Compound; Space group; System; Functional; Formation energy [eV/atom]
orthorhombic TiV2CrN4; Imma, orthorhombic; Imma chemical order, 46% hetero-pairs; PBEsol; -1.22
trigonal TlMgAlCl6; P312, trigonal; -; LDA; -1.71
K3La3CeS8; R-3m; -; r2SCAN+rVV10; -2.15
monoclinic KYGeSe4; P21, monoclinic; -; r2SCAN+rVV10; -1.31